| crystal | symmetry | case | method | E_surf [J m-2] |
|---|---|---|---|---|
| CuLaSb2 | P4/nmm | (102) face | r²SCAN+rVV10 | 0.93 |
| LaMgPdSi2 | I-4m2 | (100) face, 8.3 Å thick layer | DFT-PBEsol | 1.51 |
| GaNiV4 | Cmmm | (100) face, 3.9 Å thick layer | r²SCAN+rVV10 | 2.66 |
| NbMo2C2 | R-3m | (01-18) surface | DFT (r2SCAN) | 2.05 |